r2SCAN+rVV10 run on Ge₃SCl₄ (space group Cc, monoclinic) finished: ΔHf = -0.71 eV/atom
DFT-PBE run on 3R-ZrCl2 (space group R3m) finished: ΔHf = -1.71 eV/atom [experiment: ZrCl2 (phase not stated): formation enthalpy -1.734 eV/atom (298.15 K)]
DFT-r2SCAN run on Sr₂Cu₃O₅ (space group Cmmm, orthorhombic) finished: ΔHf = -1.70 eV/atom
DFT-r2SCAN run on Sr2PtP3 (space group Fmmm) finished: ΔHf = -1.03 eV/atom
DFT-r2SCAN run on Mg3Rh2PtIn3 (space group P-62m) finished: ΔHf = -0.52 eV/atom
rVV10 run on NbTe₂IBr (space group P1̄, triclinic) finished: ΔHf = -0.63 eV/atom
r2SCAN+rVV10 run on Hf₃PdNi₂ (space group P4/mmm, tetragonal) finished: ΔHf = -0.46 eV/atom
r2SCAN+rVV10 run on Ru₂P₂Se (space group Pnma, orthorhombic) finished: ΔHf = -0.53 eV/atom
DFT-HSE06 run on InAlSb₂ (space group R3m, rhombohedral) finished: ΔHf = -0.24 eV/atom
GAM run on Ni₄Cu₃Al₇ (space group Amm2, orthorhombic) (remark: doubtful: it includes the strain energy of another functional's geometry) finished: ΔHf = -0.45 eV/atom
DFT-HSE06 run on TaCo₆Ge₆ (space group P6/mmm, hexagonal) (remark: doubtful: it includes the strain energy of another functional's geometry) finished: ΔHf = 0.03 eV/atom
DFT-r2SCAN run on NdOBr (neodymium oxide bromide) (space group P4/nmm, tetragonal) finished: ΔHf = -3.17 eV/atom
DFT-r2SCAN run on IrBiP (space group P2₁/c, monoclinic) finished: ΔHf = -0.44 eV/atom
DFT-r2SCAN run on Ca₃Au₂Sn₃ (space group Cmcm, orthorhombic) finished: ΔHf = -0.77 eV/atom
DFT-PBEsol run on Ba3La6CoCu2 (space group P-31c) finished: ΔHf = 0.06 eV/atom
DFT-r2SCAN run on Zr3MnNi8 (space group R3m) finished: ΔHf = -0.41 eV/atom
DFT-r2SCAN run on V₂WCr₃ (space group Cmmm, orthorhombic) finished: ΔHf = 0.05 eV/atom
DFT-PBEsol run on Cu₃O (space group P3̄1m, trigonal) finished: ΔHf = -0.21 eV/atom
DFT-r2SCAN run on ZrTiFe₂ (space group Fm3̄m, cubic) finished: ΔHf = -0.08 eV/atom
r2SCAN+rVV10 run on Cs₂PbCeSe₄ (space group P2/m, monoclinic) finished: ΔHf = -1.48 eV/atom
r2SCAN+rVV10 run on NiPo (nickel polonide) (space group P4/nmm, tetragonal) finished: ΔHf = 0.04 eV/atom
DFT-r2SCAN run on Dy₂CO (space group I4₁/amd, tetragonal) finished: ΔHf = -2.00 eV/atom
DFT-r2SCAN run on V₆Fe₅Co (space group Immm, orthorhombic) finished: ΔHf = -0.05 eV/atom
DFT-PBEsol run on Zr7TiN4 (space group Imm2) finished: ΔHf = -1.37 eV/atom
DFT-HSE06 run on La₆Pb₃O₂ (space group I4/mmm, tetragonal) finished: ΔHf = -1.57 eV/atom
PET-OMAD-S (machine-learned potential) run on Sc₇In (space group Fm3̄m, cubic) finished: ΔHf = -0.09 eV/atom
DFT-r2SCAN run on BaLa₂CoS₅ (space group I4/mcm, tetragonal) finished: ΔHf = -2.08 eV/atom
DFT-HSE06 run on CoAlCl₆ (space group C2, monoclinic), free-standing 2D crystal, 1 monolayer (remark: doubtful: it includes the strain energy of another functional's geometry) finished: ΔHf = -1.23 eV/atom
DFT-r2SCAN run on Mg0.875Ni0.125S (space group Fm-3m), random alloy finished: ΔHf = -1.50 eV/atom
optB88-vdW run on CaC2N2S2 (space group C2/c) (remark: doubtful: it includes the strain energy of another functional's geometry) finished: ΔHf = -0.61 eV/atom
MS2 run on CaAg2Te2 (space group P-3m1) finished: ΔHf = -0.69 eV/atom
PET-OMat-S+D3(BJ) (machine-learned potential) run on Cs2AuCuTeSe (space group C2/m), 2 + 2 superlattice finished: ΔHf = -0.62 eV/atom